DFT results

ThPSe in I4/mmm / r²SCAN+rVV10 / ρ 8.21 g/cc / cohesive energy (E_coh) 5.87 eV per atom / DOS at the Fermi level 0.264 per eV per atom
CeHgAsN in P4/nmm, tetragonal / r²SCAN / heat of formation -0.87 eV per atom